Simulation summary

compound; symmetry; functional; cell volume (24 atoms) [Å³]
SiO2; C2/c; MACE-MPA-0 (machine-learned potential); 378.6